Computed values

- Al4C4Si (P6_3mc), Al 2p photoelectron line, reference: aluminium, in space group 225: r2SCAN meta-GGA EB referred to the valence-band maximum (VBM) 72.44 eV, shift in binding energy -0.26 eV, ΔBE (initial-state contribution) -1.45 eV, screening contribution to the core-level shift 1.19 eV
- F9Hg2K3Li (P-3m1): r2SCAN meta-GGA PDOS(EF) of mercury 5d orbitals per eV per atom of Hg 0.38, PDOS(EF) of fluorine 2p orbitals per eV per atom of F 0.16
- HfMg2O4 (Fd-3m), under 16 GPa: r2SCAN meta-GGA volume 10.4 Å³/atom
- NaSrRhF6 (P312), +2.4% biaxial strain in the (0001) plane: DFT (PBEsol) volume 15.2 Å³/atom
- Mg4S4SeTeZn2 (Cm), [001]–[010] shear strain: +4.5%: PET-OMat-S (machine-learned potential) (remark: without LO-TO splitting) ω_max(Γ) 339 cm^-1
- Al3Cu3Ru (R3m): SOGGA volume 13.2 Å³/atom
- Hf2Te3 (P21/m): r²SCAN+rVV10 volume 27.8 Å³/atom
- beta-thallium tellurite: r²SCAN+rVV10 electron effective mass along the b axis 0.78 mₑ, electron m* at 4° relative to the a–b plane normal 0.92 mₑ, electron mass 4° off the a-axis 2.7 mₑ